r2SCAN gives MgP₂ (#96) an isochoric heat capacity (50 K) of 11.7 J/(mol K), an isochoric heat capacity (100 K) of 29.7 J/(mol K), an isochoric heat capacity (200 K) of 53.7 J/(mol K), an isochoric heat capacity (298 K) of 63.6 J/(mol K), an isochoric heat capacity (600 K) of 71.7 J/(mol K) and an isochoric heat capacity (1000 K) of 73.8 J/(mol K).
r2SCAN+rVV10 gives ordered CdSn₀.₅Si₀.₅As₂ (#82) an isochoric heat capacity (50 K) of 34.8 J/(mol K), an isochoric heat capacity (100 K) of 63.2 J/(mol K), an isochoric heat capacity (200 K) of 86.0 J/(mol K), an isochoric heat capacity (298 K) of 92.8 J/(mol K), an isochoric heat capacity (600 K) of 98.0 J/(mol K) and an isochoric heat capacity (1000 K) of 99.2 J/(mol K).
r2SCAN gives Sr₂TiIrO₆ (#12) an isochoric heat capacity (50 K) of 37 J/(mol K), an isochoric heat capacity (100 K) of 94 J/(mol K), an isochoric heat capacity (200 K) of 167 J/(mol K), an isochoric heat capacity (298 K) of 201 J/(mol K), an isochoric heat capacity (600 K) of 235 J/(mol K) and an isochoric heat capacity (1000 K) of 244 J/(mol K).
r2SCAN+rVV10 gives CrAsSe₃ (#62) an isochoric heat capacity (50 K) of 37.5 J/(mol K), an isochoric heat capacity (100 K) of 79.5 J/(mol K), an isochoric heat capacity (200 K) of 109.5 J/(mol K), an isochoric heat capacity (298 K) of 117.5 J/(mol K), an isochoric heat capacity (600 K) of 123.0 J/(mol K) and an isochoric heat capacity (1000 K) of 124.0 J/(mol K).
r2SCAN+rVV10 predicts that K₄ZnP₂ (#166) has an isochoric heat capacity (50 K) of 77.0 J/(mol K), an isochoric heat capacity (100 K) of 129.5 J/(mol K), an isochoric heat capacity (200 K) of 158.2 J/(mol K), an isochoric heat capacity (298 K) of 166.6 J/(mol K), an isochoric heat capacity (600 K) of 172.2 J/(mol K) and an isochoric heat capacity (1000 K) of 173.6 J/(mol K).
r2SCAN gives La2CuTiS5 (Cmc21) an isochoric heat capacity (50 K) of 53.1 J/(mol K), an isochoric heat capacity (100 K) of 125.1 J/(mol K), an isochoric heat capacity (200 K) of 188.1 J/(mol K), an isochoric heat capacity (298 K) of 206.1 J/(mol K), an isochoric heat capacity (600 K) of 219.6 J/(mol K) and an isochoric heat capacity (1000 K) of 223.2 J/(mol K).
r2SCAN+rVV10 predicts that K₂MnS₂ (#72) has an isochoric heat capacity (50 K) of 40.5 J/(mol K), an isochoric heat capacity (100 K) of 81.0 J/(mol K), an isochoric heat capacity (200 K) of 109.5 J/(mol K), an isochoric heat capacity (298 K) of 117.5 J/(mol K), an isochoric heat capacity (600 K) of 123.0 J/(mol K) and an isochoric heat capacity (1000 K) of 124.0 J/(mol K).
r2SCAN gives Ag3Co(CN)6 (P-31m) an isochoric heat capacity (50 K) of 93 J/(mol K), an isochoric heat capacity (100 K) of 157 J/(mol K), an isochoric heat capacity (200 K) of 242 J/(mol K), an isochoric heat capacity (298 K) of 286 J/(mol K), an isochoric heat capacity (600 K) of 338 J/(mol K) and an isochoric heat capacity (1000 K) of 365 J/(mol K).